We ran r2SCAN+U+rVV10 on MnTeF₂ [R3̄m, no. 166] and found that its interband ε2 (0.5 eV) is 0.00, its interband ε2 (0.75 eV) is 0.00, its interband ε2 (1 eV) is 0.00, its interband ε2 (1.25 eV) is 0.00, its interband ε2 (1.5 eV) is 0.01 and its interband ε2 (2 eV) is 0.40.
When the Zr-Pd-Bi compound ZrPd₁₅Bi₄ [P4/mmm, no. 123] is calculated with DFT-r2SCAN, the interband ε2 (3 eV) is 13 and the interband ε2 (5 eV) is 7.5.
We ran DFT-r2SCAN on YIr₂CuB (yttrium iridium copper boride) [P4/mmm, no. 123] and found that its interband ε2 (3 eV) is 19 and its interband ε2 (5 eV) is 9.2.
When BaAg [Cmcm] is calculated with DFT-r2SCAN, the interband ε2 (3 eV) is 5.2 and the interband ε2 (5 eV) is 2.9.
When BaCu₃Sb₂ (barium copper antimonide) [C2/m, no. 12] is calculated with DFT-r2SCAN, the interband ε2 (3 eV) is 14 and the interband ε2 (5 eV) is 7.2.
When the Ru-Pd-Pt compound RuPd₂Pt₂ [R3̄m, no. 166] is calculated with DFT-r2SCAN, the interband ε2 (0.5 eV) is 191, the interband ε2 (0.75 eV) is 143, the interband ε2 (1 eV) is 80, the interband ε2 (1.25 eV) is 53, the interband ε2 (1.5 eV) is 39 and the interband ε2 (2 eV) is 23.
We ran DFT-r2SCAN on the Sr-Pt compound SrPt [P6₃/mmc, no. 194] and found that its interband ε2 (3 eV) is 7.4 and its interband ε2 (5 eV) is 9.6.
We ran DFT-r2SCAN on HfTiB4 [P6/mmm] and found that its interband ε2 (0.5 eV) is 31, its interband ε2 (0.75 eV) is 33, its interband ε2 (1 eV) is 34, its interband ε2 (1.25 eV) is 33, its interband ε2 (1.5 eV) is 29 and its interband ε2 (2 eV) is 23.
When the V-Al compound VAl₂ [I4₁/amd, no. 141] is calculated with DFT-r2SCAN, the interband ε2 (3 eV) is 14 and the interband ε2 (5 eV) is 15.
We ran DFT-r2SCAN on the Sr-Ir-Al compound Sr₂Ir₃Al₉ [Cmcm, no. 63] and found that its interband ε2 (0.5 eV) is 29, its interband ε2 (0.75 eV) is 24, its interband ε2 (1 eV) is 24, its interband ε2 (1.25 eV) is 18, its interband ε2 (1.5 eV) is 13 and its interband ε2 (2 eV) is 13.
We ran DFT-r2SCAN on the Pd-Ag-Au compound PdAg₅Au₂ [Cm, no. 8] and found that its interband ε2 (3 eV) is 6.3 and its interband ε2 (5 eV) is 4.1.
We ran DFT-r2SCAN on the Ag-Al compound Ag₄Al [I4/m, no. 87] and found that its interband ε2 (3 eV) is 6.8 and its interband ε2 (5 eV) is 3.5.
When the Hf-Mn-Ir compound Hf₃MnIr₂ [Cmmm, no. 65] is calculated with DFT-r2SCAN, the interband ε2 (0.5 eV) is 25, the interband ε2 (0.75 eV) is 20, the interband ε2 (1 eV) is 18, the interband ε2 (1.25 eV) is 20, the interband ε2 (1.5 eV) is 19 and the interband ε2 (2 eV) is 22.
When the Sr-Cu-Zn compound Sr₂Cu₄Zn₅ [C2/m, no. 12] is calculated with DFT-r2SCAN, the interband ε2 (0.5 eV) is 111, the interband ε2 (0.75 eV) is 69, the interband ε2 (1 eV) is 48, the interband ε2 (1.25 eV) is 33, the interband ε2 (1.5 eV) is 21 and the interband ε2 (2 eV) is 11.
We ran DFT-r2SCAN on the Ca-Ag-Al compound CaAg₃Al₂ [Cmmm, no. 65] and found that its interband ε2 (0.5 eV) is 63, its interband ε2 (0.75 eV) is 50, its interband ε2 (1 eV) is 36, its interband ε2 (1.25 eV) is 22, its interband ε2 (1.5 eV) is 12 and its interband ε2 (2 eV) is 11.
When the Zr-Ta-Al compound ZrTaAl₂ [Pnma, no. 62] is calculated with DFT-r2SCAN, the interband ε2 (3 eV) is 17 and the interband ε2 (5 eV) is 11.
We ran DFT-r2SCAN on Y₆As₂P₃S [C2/m, no. 12] and found that its interband ε2 (3 eV) is 8.6 and its interband ε2 (5 eV) is 8.5.
When the Ti-Ag-Al compound TiAgAl₂ [P4/mmm, no. 123] is calculated with DFT-r2SCAN, the interband ε2 (3 eV) is 18 and the interband ε2 (5 eV) is 7.7.
When Ag₄Te₃ (silver telluride) [Fd3̄m, no. 227] is calculated with r2SCAN+rVV10, the interband ε2 (3 eV) is 4.9 and the interband ε2 (5 eV) is 8.3.
We ran DFT-r2SCAN on the Y-Ni-Au compound Y₅Ni₂Au₂ [Cmce, no. 64] and found that its interband ε2 (0.5 eV) is 89, its interband ε2 (0.75 eV) is 54, its interband ε2 (1 eV) is 36, its interband ε2 (1.25 eV) is 26, its interband ε2 (1.5 eV) is 21 and its interband ε2 (2 eV) is 16.
When NiZnGa [Pmmm] is calculated with DFT-r2SCAN, the interband ε2 (0.5 eV) is 26, the interband ε2 (0.75 eV) is 17, the interband ε2 (1 eV) is 17, the interband ε2 (1.25 eV) is 11, the interband ε2 (1.5 eV) is 9.6 and the interband ε2 (2 eV) is 8.1.
We ran DFT-r2SCAN on the Mg-Ag-Zn compound Mg₆AgZn [I4/mmm, no. 139] and found that its interband ε2 (0.5 eV) is 79, its interband ε2 (0.75 eV) is 62, its interband ε2 (1 eV) is 74, its interband ε2 (1.25 eV) is 48, its interband ε2 (1.5 eV) is 36 and its interband ε2 (2 eV) is 15.
When V12IrGe3 [Pmmm] is calculated with DFT-r2SCAN, the interband ε2 (3 eV) is 19 and the interband ε2 (5 eV) is 10.
When Pd₅AlGe (palladium aluminum germanide) [P4/mmm, no. 123] is calculated with DFT-r2SCAN, the interband ε2 (0.5 eV) is 15, the interband ε2 (0.75 eV) is 19, the interband ε2 (1 eV) is 23, the interband ε2 (1.25 eV) is 37, the interband ε2 (1.5 eV) is 28 and the interband ε2 (2 eV) is 29.